Simulation summary

V5Cu (space group Cmmm, No. 65)
functional: hybrid DFT (HSE06)
remark: without LO-TO splitting
highest zone-center phonon frequency: 314 cm⁻¹